[r²SCAN] In8Mg15Ba6 (Fm-3m, #225): electron count per formula unit in the interstitial region = 0.43
[r²SCAN] V2Sc3Si3 (P6_3/mcm, #193): electron count per formula unit in the interstitial region = 0.38
[r²SCAN] GaZnZr4 (P4/mcc, #124): electron count per formula unit in the interstitial region = 0.08